Simulation summary

Task: estimate the r²SCAN result for Cs2 Ho1 O4 Tm1 (space group P-3m1).
Answer: volume of the conventional unit cell 143.7 Å³ and number of formula units Z 1

Q: What does r²SCAN give for Cd3SSe2 (space group P3m1)?
A: The volume of the conventional unit cell is 332.1 Å³ and the number of formula units Z is 2.

Task: estimate the PBEsol result for Nb1 O8 Ru3 (space group C2/m).
Answer: volume of the conventional unit cell (Z = 2) 257.0 Å³

Q: What does PBEsol give for K4Cu2AsSb (space group Amm2)?
A: The volume of the conventional unit cell (16 atoms) is 469.5 Å³.

Task: estimate the PBEsol result for O4 Sn1 W1 (space group Cmmm).
Answer: volume of the conventional unit cell (12 atoms) 144.0 Å³

Q: What does MACE-MPA-0 (machine-learned potential) give for Ir2 Nb1 O8 Ru1 (space group Cmm2)?
A: The volume of the conventional unit cell is 273.5 Å³, the number of atoms in the cell is 24 and the volume per atom is 11.40 Å³.

Task: estimate the PET-OMAD-S (machine-learned potential) result for Al8 K1 Y1 (space group C2/m).
Answer: volume of the conventional unit cell (20 atoms) 418.6 Å³

Q: What does r²SCAN+rVV10 give for F3 K1 (space group Pnnm)?
A: The volume of the conventional unit cell (Z = 2) is 129.5 Å³ and the volume per atom is 16.19 Å³.

Task: estimate the B3LYP result for beta-manganese dioxide (space group P42/mnm).
Answer: volume of the conventional unit cell (Z = 2) 55.98 Å³

Q: What does HISS give for InPbSb2 (space group R-3m)?
A: The volume of the conventional unit cell (hexagonal axes, Z = 3) is 350.1 Å³.

Task: estimate the PBEsol result for Na2O2 (space group P-62m).
Answer: volume of the conventional unit cell (12 atoms) 147.4 Å³

Task: estimate the r²SCANh result for C15 YRh2.
Answer: volume of the conventional unit cell (24 atoms) 417.8 Å³ and volume per atom 17.41 Å³

Task: estimate the PBE result for O8 Si2 Sn1 Zr1 (space group I-4m2).
Answer: volume of the conventional unit cell 267.4 Å³ and number of atoms in the cell 24

Task: estimate the r²SCAN result for Ge3Sn3C2 (space group Pmm2).
Answer: volume of the conventional unit cell (8 atoms) 160.9 Å³

Task: estimate the r²SCAN result for molybdenum (space group Ibam).
Answer: volume of the conventional unit cell (12 atoms) 191.1 Å³

Q: What does Tersoff (force field) give for Ge3 Si1 (space group P3m1)?
A: The volume of the conventional unit cell is 87.74 Å³ and the number of formula units Z is 1.

Q: What does SCAN+rVV10 give for Ti3AlN (space group Pm-3m)?
A: The volume of the conventional unit cell (Z = 1) is 69.48 Å³.

Task: estimate the PBEsol result for ordered W0.5Mo0.5 (space group Imma).
Answer: volume of the conventional unit cell (8 atoms) 124.1 Å³

Q: What does r²SCAN give for Ga1 N1 Zr3 (space group Cmcm)?
A: The volume of the conventional unit cell is 343.3 Å³ and the number of atoms in the cell is 20.

Task: estimate the PBE+U result for cubic cobalt diselenide (space group Pa-3).
Answer: volume of the conventional unit cell (Z = 4) 214.8 Å³ and volume per atom 17.90 Å³

Task: estimate the PBEsol result for As1 Hf4 O2 Te1 (space group P-6m2).
Answer: volume of the conventional unit cell 128.4 Å³ and number of atoms in the cell 8

Q: What does r²SCAN+D4 give for ordered Hg0.75Zn0.25Br (space group P-1)?
A: The volume of the conventional unit cell is 478.6 Å³, the number of atoms in the cell is 16 and the volume per atom is 29.91 Å³.

Q: What does r²SCAN give for Ga1 Ti3 (space group Pm-3n)?
A: The volume of the conventional unit cell (Z = 2) is 129.2 Å³.

Q: What does PBEsol give for VSb4 (space group C2/c)?
A: The volume of the conventional unit cell (Z = 4) is 515.0 Å³.

Task: estimate the vdW-DF3-opt2 result for Sn6GeSi5 (space group P3m1).
Answer: volume of the conventional unit cell (12 atoms) 330.0 Å³ and volume per atom 27.50 Å³

Task: estimate the r²SCAN result for V8O (space group I4/mmm).
Answer: volume of the conventional unit cell (18 atoms) 225.0 Å³

Q: What does LAK give for B32 lithium aluminide?
A: The volume of the conventional unit cell (16 atoms) is 252.6 Å³.

Q: What does BEEF-vdW give for As1 S2 Sc3 (space group P-3m1)?
A: The volume of the conventional unit cell is 113.3 Å³, the number of atoms in the cell is 6 and the volume per atom is 18.88 Å³.

Q: What does PBEsol give for CsAcSe2 (space group P63/mmc)?
A: The volume of the conventional unit cell (Z = 2) is 298.2 Å³.

Q: What does r²SCAN give for In1 Pm1 Te2 (space group R-3m)?
A: The volume of the conventional unit cell (hexagonal axes) is 425.0 Å³, the number of formula units Z is 3 and the volume per atom is 35.42 Å³.

Q: What does r²SCAN give for TiW3 (space group Ama2)?
A: The volume of the conventional unit cell (Z = 4) is 258.6 Å³.

Q: What does PBEsol give for potassium iodide (space group Fm-3m)?
A: The volume of the conventional unit cell (8 atoms) is 343.8 Å³.